Crystal & Space group & Theory & Remark & Energy of formation [eV/atom] \\
\hline
orthorhombic RbCu2TaS4 & Ama2 & r2SCAN & - & -1.03 \\
Ni2GaGe2 & Pmmn & r2SCAN+rVV10 & - & -0.20 \\
trigonal ordered BiIn0.5Ga0.5CO & P3m1 & PBEsol & - & 0.05 \\
orthorhombic Ti3SnN & Cmcm & r2SCAN & - & -1.09 \\
trigonal CsK2ScP2O8 & P-3m1 & WC & doubtful: it includes the strain energy of another functional's geometry & -2.59 \\
trigonal La3BiO4S2 & P3m1 & r2SCAN+rVV10 & - & -2.89 \\
cubic Fr2ReI6 & Fm-3m & r2SCAN+rVV10 & - & -0.88 \\
rhombohedral Y3Cu8In & R3m & r2SCAN & - & -0.20 \\